HgCa₂N₂ (I4/mmm, #139); QSGW with the vertex; vertex-corrected QSGW band gap 1.45 eV; smallest direct gap in vertex-corrected quasiparticle self-consistent GW 2.33 eV
Ga₂In₂P₃As (R3m, #160); vdW-DF-C09; volume 24.1 A^3/atom
NaSb₃O₄Br₂ (Amm2, #38); LDA; hole conductivity effective mass (directional harmonic mean) 0.790 m_0
TlRbO (C2/m, #12); r²SCAN+rVV10; valence-band separation Ev1 − Ev2 0.76 eV
Ru₆Ge₂Si (P6̄2m, #189); GGA-PBEsol (remark: without LO-TO splitting); ω_max(Γ) 353 1/cm
inverse spinel In₂MgO₄ (Imma, #74); AMSET without the carriers' screening of phonons (r²SCAN's bands fitted to HSE06's, with spin-orbit coupling); relative contribution of polar optical phonons to electron scattering in the pure crystal at 900 K 99 %; n-type power factor anisotropy at 900 K (AMSET, best-axis peak over worst-axis value at the same doping) 1.0; (S²σ)_max along the best-performing axis (n-type, T = 900 K, AMSET) 2.8 μW/(cm K²); σ (AMSET, ne = 10¹⁹ cm⁻³, T = 900 K) 29 S/cm; AMSET-calculated mobility at 900 K for an electron concentration of 10¹⁹ cm⁻³ 18 cm² V⁻¹ s⁻¹
Pd₅Fe₄ (I4/mmm, #139); r²SCAN, with independent particles; k (film, λ = 193 nm) 1.68; film n at 193 nm 1.07
Ga₃PTe₃ (Cc, #9); r²SCAN; ΔE vs. competing phases 29 meV atom⁻¹
BaBiO(AsO4) (C2/m); r²SCAN; distance between the nearest arsenic and oxygen atoms 1.67 Å; distance between the nearest bismuth and oxygen atoms 2.13 Å; distance between the nearest barium and oxygen atoms 2.65 Å
In₃Te₄ (R3̄m, #166), (101̄4) face, top layer half a layer of In, then Te; r²SCAN+rVV10; outward displacement of the outermost In atoms relative to the slab centre -0.01 Å
Zn₃MgO₄ (P4̄3m, #215); HISS; lowest zone-centre optic mode frequency (negative when imaginary) 149.8 1/cm
Ca3B2S6 (C2/c), electrons; HSE06+SOC; peak τ-scaled power factor σS²/τ at room temperature 11 ×10¹⁰ W/(m K² s); peak τ-scaled power factor σS²/τ at 600 K 21 ×10¹⁰ W/(m K² s); peak τ-scaled power factor σS²/τ at 900 K 27 ×10¹⁰ W/(m K² s)
Ta2NbVS8 (Pmm2); LDA (remark: doubtful); magnetization M 0.08 μ_B/atom
Pt₂PdFe (P4/mmm, #123), +1.5% uniaxial strain along [110]; EAM (force field); lowest zone-centre optic mode frequency (negative when imaginary) 110.0 1/cm
CuBaGe₃, (100) thin film, about 9 Å thick (on the ordered crystal's own axes), with Pt for the outermost Cu; r²SCAN; calculated Eg 0.00 eV
CoGdSi₂ (Cmcm, #63); r²SCAN; ρλ along the worst axis 39.8 ×10⁻¹⁶ Ω m²
PtTa₂Se₆ (C2/m, #12); r²SCAN+rVV10; calculated Eg 0.00 eV
CrB-type ScSi (Cmcm, #63); r²SCAN; volume 18.1 A^3/atom
Hf2Rh3In2 (R-3m); r²SCAN; volume 18.6 A^3/atom
Pd₂MnMg (Pmma, #51); r²SCAN; B0 117 GPa
Ba2AlTe4 (P21/m); r²SCAN+SOC (remark: The undoped crystal's own electrons and holes change the coefficient by 10 μV/K or more up to 10²⁰ per cm³ at 300 K, up to 10²¹ at 600 K and up to 10²¹ at 900 K, and the second set's often at heavier doping and lower temperature too. Those values, of which some even have their sign reversed, hang on the overlap, and on giving electrons and holes the same relaxation time. r2SCAN can close a real gap. HSE06 gives these bands no gap); undoped electrical conductivity over relaxation time at room temperature 180 ×10¹⁸ per Ω m s; undoped electrical conductivity over relaxation time at 600 K 180 ×10¹⁸ per Ω m s; undoped electrical conductivity over relaxation time at 900 K 180 ×10¹⁸ per Ω m s
CoYbGe₂ (Cmcm, #63); r²SCAN; CIELAB lightness L* 70; a* (CIELAB colour) 8; colour coordinate b* 5; C* 9
La2RuAuIn (P21/m); r²SCAN; DOS at EF with SOC 0.55 per eV per atom
PdCoSr₂As₄ (Amm2, #38); r²SCAN; mass density 6.29 g/cm^3
MnFrP (P4/nmm, #129); r²SCAN+rVV10; 3d-projected electron count per Mn site in the occupied bands 5.5; centre of gravity of the occupied Mn 3d states with respect to the top of the valence band -2.86 eV; 3p-projected electron count per P site in the occupied bands 4.5; centre of gravity of the occupied P 3p states with respect to the top of the valence band -2.48 eV
TiAlSbO₆ (P4₂nm, #102), temperature: 300; r²SCAN; c-axis phonon thermal conductivity κph at room temperature (Boltzmann transport equation, r²SCAN meta-GGA) 16.39 W/m·K
CrAl₇Bi₄O₁₈ (P2, #3); r²SCAN+U; formation energy relative to the convex hull 0.0 meV atom⁻¹; mass density 6.24 g/cm^3; spin-orbit-corrected formation energy per atom -2.604 eV per atom
SnBa₄Te₅ (I4, #79); r²SCAN and r²SCAN+rVV10 (remark: signs depend on the cell's orientation); linear electro-optic coefficient r33 -8.40 pm/V; linear electro-optic coefficient r51 -5.26 pm/V; linear electro-optic coefficient r13 -1.33 pm/V; linear electro-optic coefficient r41 0.55 pm/V
SrBa₃Si₂O₈ (P3̄m1, #164); HSE; calculated minimum direct energy gap 6.17 eV; calculated electronic band gap Eg with SOC included 6.15 eV
Sr₁.₁₂₅Ba₁.₈₇₅GeO (Pnma, #62), disordered solid solution; r²SCAN+rVV10; mixing energy per atom (ΔE_mix) 18.2 meV atom⁻¹; alloy interaction parameter 0.130 eV per shared site; mass density 5.16 g/cm^3; (V − V_Vegard)/V_Vegard 0.4 %
PtLi₂H₆ (Fm3̄m, #225), +3.6% biaxial strain in the (001) plane; HSE; calculated direct band gap 5.497 eV
alpha-MnAs (P63/mmc); rev-vdW-DF2; spin magnetic moment of Mn 2.71 μ_B; spin magnetic moment of As 0.10 μ_B [measured: ordered moment 3.4 μB (NiAs type, for Mn), ordered moment 0.23 μB (NiAs type, for As, induced, antiparallel to Mn moment, neutron diffraction)]